* BaSn2O5 (#62), (001) face: r²SCAN surface ionisation energy 5.93 eV
* Ga(NO2)(NO3)4 (#82), (100) face: r2SCAN+rVV10 surface ionisation energy 8.25 eV
* ReO3-type AlF3, (100) face, outermost layer a half layer of F, subsurface AlF2, from the bulk band edges: r²SCAN surface ionisation energy 12.10 eV
* AcGaO3 (#221), (210) face: r²SCAN surface ionisation energy 5.43 eV
* Cu2BeSiTe4 (#121), (001) face, outermost layer a half layer of Cu, subsurface 2 Te, from the bulk band edges: HSE06 surface ionisation energy 4.56 eV
* Ba4Cr2US9 (#150), (10-11) face, outermost layer BaS, subsurface BaS and Cr, from the bulk band edges: r2SCAN+rVV10 surface ionisation energy 4.28 eV
* Ag3BiSe3 (#162), (0001) face: r2SCAN+rVV10 surface ionisation energy 5.52 eV
* Ba4MnTaO8 (Cmmm), (010) surface, ending in Ba2O2 over MnTaO4, from the bulk band edges: r2SCAN+U surface ionisation energy 2.25 eV
* LaAuO3 (#11), (100) face, 15.3 Å thin film: r2SCAN+rVV10 surface ionisation energy 4.39 eV
* Tl5Se2I (#140), (101) face, outermost layer a half layer of Tl, subsurface Se, from the bulk band edges: HSE06 surface ionisation energy 4.16 eV
* SrV2O6 (#15), (100) face, outermost layer a half layer of O, subsurface O, V, a half layer of O and Sr, from the bulk band edges: HSE06 surface ionisation energy 9.55 eV
* Rb4Zr6CCl18 (C2/m), (001) surface, ending in Rb2Cl6 over 3 Zr, from the bulk band edges: HSE06 surface ionisation energy 5.20 eV
* melilite-type Sr2CoGe2O7, (100) face, outermost layer a half layer of CoO, subsurface O, from the bulk band edges: r2SCAN+U surface ionisation energy 5.12 eV
* ErBi2O4Br (P4/mmm), (001) surface, ending in half a plane of Br over Bi, from the bulk band edges: r²SCAN (remark: 4f levels left out) surface ionisation energy 6.99 eV
* SrCa5O6 (#12), (111) face, outermost layer SrCaO2, subsurface Ca2O2, from the bulk band edges: r²SCAN surface ionisation energy 3.98 eV
* NaNd2OsO6 (P21/c), (010) surface, ending in O over O and Nd, from the bulk band edges: r²SCAN (remark: 4f levels left out) surface ionisation energy 4.97 eV
* Mg2ZnTe3 (#9), (010) face, outermost layer MgZnTe2, subsurface MgTe, from the bulk band edges: r2SCAN+rVV10 surface ionisation energy 5.92 eV
* In2Ga3As2Sb3 (#44), (100) face, 8.6 Å thin film: vdW-DF3-opt1 surface ionisation energy 4.72 eV
* CaTe2O5 (#14), (100) face, outermost layer O, subsurface Te, from the bulk band edges: r²SCAN surface ionisation energy 7.04 eV
* cubic Rb3Bi (#225), (110) face, 6.3 Å thin film: HISS+SOC surface ionisation energy 2.15 eV
* Rb2NiCl5 (I4mm), (100) surface, 7.0 Å film: HISS surface ionisation energy 8.09 eV
* BaCuSi2P3 (P21/m), (001) surface, ending in Ba over 2 P, from the bulk band edges: HSE06 surface ionisation energy 2.19 eV
* Ga3AlP4 (#215), (100) face, outermost layer a half layer of Ga, subsurface 2 P, from the bulk band edges: r²SCAN surface ionisation energy 5.23 eV
* Na2Ni(SeO4)2·2H2O (#2), (01-1) face, outermost layer Na, subsurface H, from the bulk band edges: HSE06 surface ionisation energy 7.22 eV